Task: estimate the MACE-MPA-0 (machine-learned potential) result for Al5InAs6 (space group Cm, monoclinic).
Answer: unit cell volume 581.9 Å³ and number of atoms in the cell 24

Task: estimate the r²SCAN result for ordered Rb2ZnSn0.5Ge0.5 (space group Amm2, orthorhombic).
Answer: cell volume V 593.8 Å³ and number of atoms in the cell 16